Q: What does LDA give for hcp Na?
A: The conventional cell volume (2 atoms) is 66.84 Å³.

Q: What does PBEsol give for GeTi3O8 in P312, no. 149?
A: The unit cell volume is 555.2 Å³, the number of formula units Z is 2 and the volume per atom is 23.13 Å³.